| formula | space group | method | remark | energy of formation [eV per atom] | experimental value |
|---|---|---|---|---|---|
| LaSi2 | P6/mmm | DFT (LDA) | - | -0.69 | LaSi2 (I41/amd): formation enthalpy -183 kJ/mol (298 K) |
| Ti2WCr2Mo | C2/m | DFT-PBEsol | doubtful: it includes the strain energy of another functional's geometry | -0.02 | - |
| CsK2LiCl4 | Cmmm, orthorhombic | DFT-PBEsol | - | -1.91 | - |
| Nd14Bi6O15 | Amm2, orthorhombic | r2SCAN+rVV10 | - | -2.96 | - |
| La2RhIrAl4 | Amm2 | DFT-r2SCAN | - | -0.85 | - |
| Zr4CBi2N | P-3m1, trigonal | DFT-r2SCAN | - | -0.92 | - |
| Sr2Mo3O8 | C2/m | TPSS | - | -2.26 | - |
| Li4RhO4 | P-1, triclinic | DFT-r2SCAN | - | -1.72 | - |
| TlInF2 | Amm2, orthorhombic | PET-MAD-S 1.6 (machine-learned potential) | - | -1.86 | - |
| KLiInI3 | P2_1/m, monoclinic | r2SCAN+rVV10 | - | -1.14 | - |
| NbSb2 (niobium diantimonide) | C2/m, monoclinic | DFT-HSE06 | - | -0.39 | - |
| Cu3AlSe4 | I-42m, tetragonal | DFT-r2SCAN | - | -0.48 | - |
| C6H8O4 | P-1, triclinic | r2SCAN+rVV10 | - | -0.47 | - |
| LiBH3 | C2/m, monoclinic | DFT-r2SCAN | - | -0.37 | - |
| GaAlP2 | Pmm2 | DFT-r2SCAN | - | -0.63 | - |
| AgICl5 | P-1, triclinic | r2SCAN+rVV10 | - | -0.41 | - |
| Pr3Si2S8Br | C2/c, monoclinic | DFT-r2SCAN | - | -1.74 | - |
| Rb3Ho2SbTe6 | C2/m, monoclinic | r2SCAN+rVV10 | - | -1.29 | - |
| Sr7Ga4HfTa4O24 | R3 | DFT-r2SCAN | - | -3.03 | - |
| HfTiFe2Co2Al2 | P-4m2, tetragonal | DFT-r2SCAN | - | -0.41 | - |
| gamma-germanium(IV) nitride | Fd-3m, cubic | rVV10 | - | 0.08 | Ge3N4 (phase not stated): formation enthalpy -15.7 kcal/mol, or -0.0973 eV/atom (298 K) |
| Hf2Ni4GaAl | P-3m1, trigonal | DFT-r2SCAN | - | -0.63 | - |
| YThAs2 | R-3m, rhombohedral | r2SCAN+rVV10 | - | -1.72 | - |
| SrGaAtO6 | P-31c, trigonal | DFT-r2SCAN | - | -1.45 | - |
| ZrPdIn | P-62m, hexagonal | DFT-r2SCAN | - | -0.68 | - |
| Li2Fe3VO8 | R-3m | r2SCAN+U | - | -1.95 | - |
| In5AlP5Bi | P3m1, trigonal | DFT-HSE06 | doubtful: it includes the strain energy of another functional's geometry | -0.27 | - |
| Sc4Sn3O12 | P-1, triclinic | r2SCAN+rVV10 | - | -2.96 | - |
| C10H9ClO3 | P-1, triclinic | r2SCAN+rVV10 | - | -0.31 | - |
| Sr2PdIn7 | P-4m2, tetragonal | DFT-r2SCAN | - | -0.46 | - |
| Rb2In2(Te4O10)(TeO3)2 | P-1, triclinic | BLYP | - | -1.25 | - |
| BaAu3GaS4 | Pnna, orthorhombic | DFT-r2SCAN | - | -0.84 | - |